Simulation summary

With r2SCAN+rVV10 shifted to the HSE06 gap, we obtain for NaLa2AgSe4 [P2/m] a RI (long-wavelength limit) of 2.56, a high-frequency relative permittivity of 6.54, an index of refraction at 589 nm of 2.78, an optical anisotropy Δn in the long-wavelength limit of 0.127, a refractive-index anisotropy at 589 nm of 0.162 and a threshold energy for direct absorption of 1 per micrometer of 2.90 eV. Calculations on K3La2S6Y [C2/m] with r2SCAN+rVV10 shifted to the HSE06 gap yield a RI (long-wavelength limit) of 2.14, a high-frequency relative permittivity of 4.57, an index of refraction at 589 nm of 2.24, an optical anisotropy Δn in the long-wavelength limit of 0.110, a refractive-index anisotropy at 589 nm of 0.135 and a reciprocal dispersive power of 15. Calculations on B2CdO6Zn2 [P1] with r2SCAN shifted to the HSE06 gap yield a RI (long-wavelength limit) of 1.75, a high-frequency relative permittivity of 3.07, an index of refraction at 589 nm of 1.77, an optical anisotropy Δn in the long-wavelength limit of 0.095, a refractive-index anisotropy at 589 nm of 0.101 and a reciprocal dispersive power of 50. Calculations on CrGaNa2O4 [P2/m] with r2SCAN+U shifted to the HSE06 gap yield a RI (long-wavelength limit) of 1.87, a high-frequency relative permittivity of 3.48, an index of refraction at 589 nm of 1.90, an optical anisotropy Δn in the long-wavelength limit of 0.113, a refractive-index anisotropy at 589 nm of 0.124 and a reciprocal dispersive power of 39. Calculations on DyNa3Te6Tm2 [C2/m] with r2SCAN+rVV10 shifted to the HSE06 gap yield a RI (long-wavelength limit) of 2.60, a high-frequency relative permittivity of 6.79, an index of refraction at 589 nm of 2.91, an optical anisotropy Δn in the long-wavelength limit of 0.171, a refractive-index anisotropy at 589 nm of 0.301 and a threshold energy for direct absorption of 1 per micrometer of 2.97 eV. With r2SCAN+U shifted to the HSE06 gap, we obtain for CoF5Li2 [C2/c] a RI (long-wavelength limit) of 1.53, a high-frequency relative permittivity of 2.35, an index of refraction at 589 nm of 1.55, an optical anisotropy Δn in the long-wavelength limit of 0.097, a refractive-index anisotropy at 589 nm of 0.109 and a reciprocal dispersive power of 31. With r2SCAN+rVV10 shifted to the HSE06 gap, we obtain for PbS4Sn3 [Pm] a RI (long-wavelength limit) of 3.61, a high-frequency relative permittivity of 13.1, an index of refraction at 589 nm of 4.78, an optical anisotropy Δn in the long-wavelength limit of 0.431, a refractive-index anisotropy at 589 nm of 0.881 and a threshold energy for direct absorption of 1 per micrometer of 1.54 eV. With r2SCAN shifted to the HSE06 gap, we obtain for O4RhScZn [Imma] a RI (long-wavelength limit) of 2.20, a high-frequency relative permittivity of 4.85, an index of refraction at 589 nm of 2.28, an optical anisotropy Δn in the long-wavelength limit of 0.070, a refractive-index anisotropy at 589 nm of 0.088 and a threshold energy for direct absorption of 1 per micrometer of 3.47 eV.